Calculated properties

crystal & space group & method & result \\
\hline
Ta2VMn & P2/m & GGA-PBE & unit-cell volume 61.09 Å³; number of formula units Z 1; volume per atom 15.27 Å³ \\
Cu₂Ge & Pnma & DFT-LDA & unit-cell volume (12 atoms) 150.8 Å³ \\
La₃Zn₃Ga₂ & Cmcm & r2SCAN meta-GGA & unit-cell volume 759.0 Å³; number of atoms in the cell 32 \\
ZrTa2C3 & Immm & TM & unit-cell volume (12 atoms) 138.7 Å³; volume per atom 11.56 Å³ \\
CoCuBi₃ & P6₃mc & GGA-PBEsol & unit-cell volume (10 atoms) 221.7 Å³ \\
CrFe₃Ir₄ & I4/mmm & PET-OMat-S (machine-learned potential) & unit-cell volume (16 atoms) 201.9 Å³ \\
Sr3OSe2 & P-3m1 & HSE06 hybrid DFT & unit-cell volume 154.3 Å³; number of formula units Z 1 \\
SOBr₂ & P2₁/m & HSE06+D3(BJ) & unit-cell volume (8 atoms) 214.1 Å³ \\
Ir₃Zn & I4/mmm & r2SCAN-L & unit-cell volume (8 atoms) 114.5 Å³ \\
CsMg₂Cd₂P₃ & R3̄m & r2SCAN0 & unit-cell volume (hexagonal axes, 24 atoms) 608.3 Å³ \\
VSi₂C₃ & P3m1 & PET-OMat-S (machine-learned potential) & unit-cell volume (Z = 1) 65.25 Å³ \\
CsSnF₃ & Pnma & r2SCAN meta-GGA & unit-cell volume (Z = 4) 447.4 Å³ \\
NiSiBO₄ & I4̄ & r2SCAN+U & unit-cell volume (Z = 2) 137.8 Å³; volume per atom 9.840 Å³ \\
θ-Al₂Cu & - & PET-MAD-S 1.6 (machine-learned potential) & unit-cell volume 173.8 Å³; number of atoms in the cell 12 \\
Tl₅Cd₂Cl₁₂ & C2/m & r2SCAN+rVV10 & unit-cell volume 1058 Å³; number of atoms in the cell 38 \\
CsNO3 & P31 & HSEsol & unit-cell volume 772.7 Å³; number of atoms in the cell 45; volume per atom 17.17 Å³ \\
Pt6PbSn & I4/mmm & r2SCAN meta-GGA & unit-cell volume (Z = 4) 593.0 Å³ \\
PbNb₂CCl₂ & P3̄m1 & r2SCAN+rVV10 & unit-cell volume (Z = 2) 236.8 Å³ \\
La₂CoAlO₆ & P4/mmm & GGA-PBEsol & unit-cell volume (10 atoms) 107.3 Å³ \\
WMoS2Se2 & P3m1 & DFT-LDA & unit-cell volume 108.7 Å³; number of formula units Z 1 \\
Zr₃Cu & Pm3̄m & EAM (force field) & unit-cell volume 80.11 Å³; number of formula units Z 1 \\
CsCoO2 & I-42d & r2SCAN+rVV10 & unit-cell volume (Z = 4) 276.0 Å³ \\
Ti8Si & P-3m1 & r2SCAN meta-GGA & unit-cell volume 1179 Å³; number of atoms in the cell 72 \\
TiIrNiGe & I-4m2 & PET-OMat-S (machine-learned potential) & unit-cell volume 110.2 Å³; number of formula units Z 2 \\